Calculated properties

Task: estimate the PET-OMAD-S (machine-learned potential) result for VGeSi (space group I4mm).
Answer: wavenumber of the lowest-lying optical phonon at the Brillouin zone centre (negative if imaginary) 219.3 cm-1

Q: What does DFT (PBE) give for MgCdSe₂ (space group R3m, no. 160)?
A: The wavenumber of the lowest-lying optical phonon at the Brillouin zone centre (negative if imaginary) is 44.11 cm-1.

Task: estimate the DFT (PBEsol) result for RhRu₃ (space group P-6m2, no. 187).
Answer: wavenumber of the lowest-lying optical phonon at the Brillouin zone centre (negative if imaginary) 129.1 cm-1, ρph(300 K) in the ab plane 7.568 μΩ·cm, phonon-limited resistivity along the c axis at room temperature 10.46 μΩ·cm, electron-phonon coupling parameter 0.408 and electron mean free path at room temperature 7.401 nm

Q: What does PET-OMAD-S (machine-learned potential) give for TiSiC₂ (space group P-4m2, no. 115)?
A: The wavenumber of the lowest-lying optical phonon at the Brillouin zone centre (negative if imaginary) is 250.8 cm-1.

Task: estimate the DFT (PBEsol) result for ZrN (space group P6₃/mmc, no. 194) (ε_[0001] = +1%, uniaxial).
Answer: wavenumber of the lowest-lying optical phonon at the Brillouin zone centre (negative if imaginary) 176.4 cm-1

Q: What does PBE+D3(BJ) give for GeSiC2 (space group P-6m2)?
A: The wavenumber of the lowest-lying optical phonon at the Brillouin zone centre (negative if imaginary) is 48.00 cm-1, the average electronic part of the relative permittivity is 9.170 and the zero-frequency electronic refractive index (directional average) is 3.028.

Task: estimate the DFT (PBEsol) result for KLaTe₂ (space group R-3m, no. 166).
Answer: wavenumber of the lowest-lying optical phonon at the Brillouin zone centre (negative if imaginary) 87.89 cm-1, lattice thermal conductivity at room temperature, averaged over x, y and z 2.285 W/(m·K), basal-plane (⊥ c) lattice thermal conductivity at room temperature 2.749 W/(m·K), κL,c(300 K) 1.356 W/(m·K) and direction-averaged lattice contribution to the thermal conductivity at room temperature with every element isotopically pure 2.319 W/(m·K)

Task: estimate the r2SCAN meta-GGA result for NbW₂ (space group P-3m1, no. 164).
Answer: wavenumber of the lowest-lying optical phonon at the Brillouin zone centre (negative if imaginary) 157.8 cm-1